Simulation summary

r²SCAN predicts that monoclinic Ge1 In2 Sr8 in No. 12 has a 5s-projected electron count per In site in the occupied bands of 1.6, a centroid of the occupied In 5s PDOS (EF = 0) of -5.18 eV, a 5p-projected electron count per In site in the occupied bands of 3.8, a centroid of the occupied In 5p PDOS (EF = 0) of -1.01 eV, a 4s-projected electron count per Ge site in the occupied bands of 1.8 and a centroid of the occupied Ge 4s PDOS (EF = 0) of -7.84 eV.